Calculated properties

With r²SCAN shifted to the HSE06 gap, we obtain for CsTl3(SeO3)2 (P-3) an ordinary-ray index of refraction at a wavelength of 589 nm of 2.09 and an index of refraction for c-polarized light (589 nm) of 2.02.
Calculations on monoclinic B4Ga8O18 (Cm, monoclinic) with r²SCAN shifted to the HSE06 gap yield an index of refraction at 589 nm for light polarized 12° from the c-axis of 1.68, a refractive index at 589 nm for light polarized at 32° to a of 1.69 and a nb(589 nm) of 1.73.
With r²SCAN+rVV10 shifted to the HSE06 gap, we obtain for monoclinic CeCl2Cs2I4 (C2/m, monoclinic) a refractive index at 589 nm for light polarized at 46° to a of 2.03, an index of refraction at 589 nm for light polarized 38° from the c-axis of 2.43 and a nb(589 nm) of 2.59.
Calculations on monoclinic C8H7IO (Cc, monoclinic) with r²SCAN+rVV10 shifted to the HSE06 gap yield a nb(589 nm) of 1.64, an index of refraction at 589 nm for light polarized 21° from the c-axis of 1.87 and a refractive index at 589 nm for light polarized at 16° to a of 2.25.
With r²SCAN shifted to the HSE06 gap, we obtain for CsK2CoH6 (R-3) an ordinary-ray index of refraction at a wavelength of 589 nm of 1.80 and an index of refraction for c-polarized light (589 nm) of 1.79.
With r²SCAN+U shifted to the HSE06 gap, we obtain for tetragonal As2NiO4 (P42/mbc, tetragonal) an ordinary-ray index of refraction at a wavelength of 589 nm of 2.02 and an index of refraction for c-polarized light (589 nm) of 2.11.
Calculations on monoclinic BaBrFeO2 (C2/m, monoclinic) with r²SCAN+U shifted to the HSE06 gap yield a refractive index (589 nm, nearly ⊥ ab plane) of 1.87, a refractive index at 589 nm for light polarized at 43° to a of 1.99 and a real part of the refractive index at 589 nm with the electric field 43° off the b axis of 2.01.
Calculations on tetragonal Ac2CuGaO6 (P4/mmm, tetragonal) with r²SCAN shifted to the HSE06 gap yield an ordinary-ray index of refraction at a wavelength of 589 nm of 4.20 and an index of refraction for c-polarized light (589 nm) of 2.69.